Calculated properties

We ran r2SCAN+rVV10 on the Ta2O5 (111)/Pd (001) interface and found that its interlayer distance at the interface is 1.69 Å.